Simulation summary

VLaO3 [#167] was studied in PBEsol+U (remark: other calculations of this phase find no net moment), where its total magnetic moment per formula unit equals 2.0 μ_B.
Cr2F5 [#15] was studied in r²SCAN+U, where its total magnetic moment equals 0.00 μB per formula unit.
Within DFT-PBE, BeLi2Br4 [#121] is found to have a magnetic moment of 0.00 μB per formula unit.
Within r²SCAN+U, BaCeO3 [Pnma] is found to have a magnetic moment of 0.00 μB per formula unit.
Within DFT-r2SCAN, Al6Ga3Co2Sr [#191] is found to have a total spin moment of 0.00 μB/formula unit.
Within DFT-r2SCAN, IrAu2O3 [#191] is found to have a magnetic moment per formula unit of 0.00 μB.
HfTl2Cl6 [#225] was studied in r²SCAN+rVV10, where its total magnetic moment equals 0.00 μB/formula unit.
Within vdW-DF-C09, Al2AgCo [#123] is found to have a total spin moment of 0.34 μB per formula unit.
Within DFT (LDA), MoK2OBr5 [#107] (remark: another spin order may be lower) is found to have a magnetic moment per formula unit of 1.00 μB.
TaKN2 [#129] was studied in r²SCAN+rVV10, where its magnetic moment equals 0.00 μB/formula unit.
NaInO2 [R-3m] was studied in HSE06+D3, where its magnetic moment equals 0.00 μB per formula unit.
Within DFT-r2SCAN, Cr4InAuS8 [#216] is found to have a total moment μ_tot of 12.00 μB per formula unit.
Within DFT-r2SCAN, NiGeSe [#31] is found to have a total moment μ_tot of 0.00 μB per formula unit.
Al2GeSe [#115] was studied in DFT-HSE06, where its magnetic moment per formula unit equals 0.00 μB.
Within r²SCAN+rVV10, PbFe2Ca3O9 [#164] (remark: another spin order may be lower) is found to have a total magnetic moment per formula unit of 6.02 μ_B.
Within DFT (LDA), Ti2Mn2CSi2 [#139] (remark: another spin order may be lower) is found to have a total spin moment per formula unit of 1.67 μB.
CuAl2(P2O7)2 [P21/c] was studied in DFT-r2SCAN, where its total moment μ_tot equals 0.00 μB per formula unit.
Gd2RaSi3O10 [#11] was studied in DFT-r2SCAN, where its net moment equals 0.00 μB/formula unit.
Within LAK, CuCo7N2 [#123] (remark: another spin order may be lower) is found to have a total moment μ_tot of 12.19 μB per formula unit.
PuNaFr2Cl6 [#225] was studied in r²SCAN+U, where its net moment per formula unit equals 5.0 μB.
Within DFT-r2SCAN, La8Ge5Te [#82] (remark: the magnetic order is undecided) is found to have a total magnetic moment per formula unit of 1.52 μ_B.
Within PBE+U, Fe2CdNaF9 [#15] is found to have a magnetic moment of 0.00 μB per formula unit.
In3MoTi4 [#123] was studied in DFT-r2SCAN, where its magnetic moment equals 0.00 μB/formula unit.
ZnCuCsSe2 [#119] was studied in DFT-HSE06, where its magnetic moment per formula unit equals 0.00 μB.